Computed values

Compound; Symmetry; Theory; Position of the reflectivity dip [nm]; Reflectivity at the dip [%]
tetragonal Y2AgZn3Al4; P-4m2; DFT-r2SCAN; 410; 53
tetragonal VMn2Ga5; I4/mmm; DFT-r2SCAN; 420; 48
Zr6NiPb2; P-62m; DFT-r2SCAN; 420; 43
tetragonal Sr2Cu3InSn4; P-4m2; DFT-r2SCAN; 650; 48
rhombohedral La4ZrN4; R-3m; r2SCAN+rVV10; 540; 14
VIrAl2; P4/mmm; DFT-r2SCAN; 480; 47
Ni3Tl2S2; R-3m; DFT-r2SCAN; 540; 42
hexagonal ScNi3CuB; P6/mmm; DFT-r2SCAN; 430; 46
tetragonal LaPt2Ga2; I4/mmm; DFT-r2SCAN; 480; 39
L10 MnGa; P4/mmm; DFT-r2SCAN; 480; 45
Sr3Pd2Au2Sn4; Immm; DFT-r2SCAN; 390; 31
Pt5InGa; P4/mmm; DFT-r2SCAN; 620; 58